## cubic HfO2(111)/Li2CeP2(0001) heterojunction
r2SCAN+rVV10 with HSE06 band edges results
VBO (HfO2 relative to Li2CeP2): -3.51 eV
CBO (HfO2 relative to Li2CeP2): 0.48 eV

## LaOF(100)/SrY2O4(001) heterojunction
r2SCAN+rVV10 with HSE06 band edges results
VBO (LaOF relative to SrY2O4): -0.55 eV
CBO (LaOF relative to SrY2O4): 0.55 eV